Simulation summary

Q: What does DFT (r2SCAN) give for AlVO4 (space group P21/c, #14)?
A: The volume of the conventional unit cell is 393.6 Å³ and the number of formula units Z is 4.

Task: estimate the DFT (r2SCAN) result for FeRh5Al4 (space group P4/mmm, #123).
Answer: volume of the conventional unit cell 132.4 Å³, number of formula units Z 1 and volume per atom 13.24 Å³